Computed values

Lu0.5Bi1.5Sn2O7 (space group Fd-3m), random alloy by r²SCAN (remark: The cell didn't keep the structure that is given, since the atoms of one kind of site moved 0.31 Å together, so its values are those of a distorted form) -> mean bond length d_av(Lu–O) 2.46 Å, mean bond length d_av(Bi–O) 2.58 Å
Mg1.476Ni0.524Si (space group Fm-3m, #225), randomly substituted solid solution by r²SCAN (remark: The cell didn't keep the structure that is given, since its atoms moved up to 1.8 Å from their sites, so its values are those of a distorted form) -> mean bond length d_av(Mg–Si) 2.78 Å, mean bond length d_av(Ni–Si) 2.49 Å